Simulation summary

Task: estimate the PET-MAD-S 1.6 (machine-learned potential) result for InAlP2 (P-4m2).
Answer: cell volume V 91.87 Å³ and number of atoms in the cell 4

Task: estimate the SCAN+rVV10 result for Pd3Sn (P63/mmc).
Answer: volume of the unit cell (8 atoms) 126.3 Å³ and volume per atom 15.78 Å³

Task: estimate the r2SCAN+D3(BJ) result for AlPGeS (No. 156).
Answer: unit cell volume 87.50 Å³ and number of atoms in the cell 4

Task: estimate the r2SCAN result for Ti₂CrB₂ (No. 127).
Answer: cell volume (Z = 2) 107.5 Å³ and volume per atom 10.75 Å³